DFT results

At the PET-MAD-S 1.6 (machine-learned potential) level, Li2PbGeS4 (I-42m) shows a unit cell volume (Z = 2) of 335.9 Å³. At the r2SCAN+rVV10 level, AlSn2Se5F (No. 25) shows a unit-cell volume of 1128 Å³, a number of atoms in the cell of 45 and a volume per atom of 25.06 Å³. According to PET-OMat-S (machine-learned potential), TaCo3Si5 (No. 119) has a unit cell volume (18 atoms) of 246.0 Å³. At the GGA-PBEsol level, Cu2InGaO4 (No. 12) shows a unit cell volume of 196.9 Å³ and a number of formula units Z of 2.